## Sb2S2.25Se0.75 in Pnma, random alloy
r²SCAN+rVV10 results
E_f: -0.3 eV atom⁻¹

## RuB in No. 194
hybrid DFT (HSE06) results
density of states within about 0.2 eV of the Fermi energy: 0.543 states/eV per atom
average Fermi velocity: 5.225 10⁵ m/s